Calculated properties

Formula, Space group, Functional, Shear modulus of elasticity [GPa], Young modulus [GPa], Poisson ratio, ρ [g/cm3], Modulus of hydrostatic compression [GPa], Universal elastic anisotropy (A_U)
tetragonal Pd₂AuZn₅, I4/mmm, r²SCAN, 33.2, 91.7, 0.38, 10.6, 131, 3.5